Computed values

* Sr3Ag2Mg2P4 (P-3m1), -1% biaxial strain in the (10-10) plane: r2SCAN lowest optical phonon at the zone centre (negative if imaginary) 57.95 cm⁻¹
* P-3m1 Ti2O(10-10) on Pa-3 MgTe2(100): r2SCAN+rVV10 shortest distance across 2.58 Å, interface dipole -0.06 eV
* In₆Sn₅ (C2/m): r2SCAN plasma frequency 6.00 eV, rms Fermi velocity 9.04 ×10⁵ m/s, resistivity times mean free path 13.4 ×10⁻¹⁶ Ω m², lowest plasma frequency 5.21 eV, highest plasma frequency 6.44 eV, resistivity times mean free path along best axis 12.1 ×10⁻¹⁶ Ω m²
* BaPt₂P₂ (I4/mmm): r2SCAN energy of formation -0.9 eV/atom
* AuGa2Cl8 (C2/m): r2SCAN+rVV10 energy above hull 14 meV/atom, cohesive energy 2.95 eV/atom, density 3.50 g/cm³, formation energy with spin-orbit coupling -1.093 eV/atom
* Y₄Te₃Se (Cmmm): r2SCAN+rVV10 mean Bader basin volume (Y) 17.1 Å³, mean Bader basin volume (Te) 40.3 Å³, mean Bader basin volume (Se) 32.4 Å³
* CaYBiSe4 (P2/m), holes: r2SCAN+SOC highest power factor over relaxation time (300 K) 24 ×10¹⁰ W/(m K² s), highest power factor over relaxation time (600 K) 47 ×10¹⁰ W/(m K² s), highest power factor over relaxation time (900 K) 58 ×10¹⁰ W/(m K² s)
* MgCoRhGa (F-43m): r2SCAN mean field temperature 536 K, Curie Weiss temperature -396 K, magnon bandwidth 324 meV
* SrAl₂Se₄ (Fddd): HSE06 calculated band gap 3.9 eV
* Rb₂US₂Cl₄ (C2/m): r2SCAN+rVV10 field gradient Vzz (S) 0.28 ×10²¹ V/m², field gradient's asymmetry (S) 0.55, quadrupole coupling size (S) 0.469 MHz, highest NQR line (S) 0.246 MHz, field gradient Vzz (Cl) 4.98 ×10²¹ V/m², field gradient's asymmetry (Cl) 0.95
* Y3AgS (Pnma): r2SCAN energy of formation -1.0 eV/atom
* Cr₁.₅Nb₀.₅AlC (P6₃/mmc), random substitutional alloy: r2SCAN mixing energy 57.9 meV/atom, interaction parameter 0.618 eV per shared site, density 5.53 g/cm³, volume above Vegard's law 1.9 %
* CuGaGeTe4 (I-4), (001) surface, ending in Ga over 2 Te and, on the other side, ending in 2 Te over CuGe: r2SCAN+rVV10 mean surface energy 0.68 J/m², mean tensile surface stress averaged over directions 0.7 N/m
* Ti₀.₅Zr₀.₅N (Fm-3m), random substitutional alloy: r2SCAN mean nearest neighbour distances (Zr–N) 2.25 Å, mean nearest neighbour distances (Ti–N) 2.18 Å
* trigonal KLiSO₄: r2SCAN (remark: signs depend on the cell's orientation) electrons' part of the Pockels coefficient (r33) -0.61 pm/V, electrons' part of the Pockels coefficient (r51) 0.39 pm/V, electrons' part of the Pockels coefficient (r13) 0.39 pm/V, electrons' part of the Pockels coefficient (r11) -0.35 pm/V
* Pd₅InP (P4/mmm): r2SCAN net moment 0.0 μB/atom